Computed values

According to optPBE-vdW, CaInVF6 (space group P312) has a net moment per formula unit of 2.00 μB. According to DFT-r2SCAN, FePt3Ni2 (space group P4/mmm) (remark: another spin order may be lower) has a M_tot per f.u. of 5.93 μ_B. According to DFT-r2SCAN, KBe2P2 (space group I4/mmm) has a magnetic moment of 0.00 μB/formula unit. According to r²SCAN+rVV10, La2CeBr6 (space group C2/m) has a magnetic moment of 4.00 μB per formula unit. At the DFT (LDA) level, τ-MnAl (remark: other calculations of this phase find no net moment) shows a net moment per formula unit of 2.31 μB. At the DFT-r2SCAN level, Cu4Al (space group I4/m) shows a magnetic moment of 0.00 μB/formula unit. At the DFT-r2SCAN level, BaTa2O6 (space group Fm-3m) shows a total magnetic moment per formula unit of 0.00 μB. According to DFT-r2SCAN, CuCoTiO4 (space group Imma) has a total magnetic moment per formula unit of 0.00 μB. According to DFT-r2SCAN, YGaAs2 (space group Pna21) has a magnetic moment of 0.00 μB per formula unit. According to DFT-r2SCAN, Ag2Cd3 (space group C2/m) has a net magnetisation of 0.00 μB per formula unit. According to PBE+U, K9TiFe2F18 (space group P-3m1) (remark: another spin order may be lower) has a magnetic moment of 9.0 μB/formula unit. At the r²SCAN+rVV10 level, RbScO2 (space group R-3m) shows a magnetic moment per formula unit of 0.00 μB. According to r²SCAN+rVV10, RbLiReCl6 (space group Pmmm) has a net magnetic moment of 0.00 μB per formula unit. At the LAK level, InTiF4 (space group P-43m) (remark: another spin order may be lower) shows a magnetic moment of 1.00 μB per formula unit. At the DFT-r2SCAN level, CaHf5Pd (space group P1) shows a total magnetic moment per formula unit of 0.00 μB. According to DFT-PBEsol, LuCo3Be2 (space group P6/mmm) has a net moment per formula unit of 2.0 μB.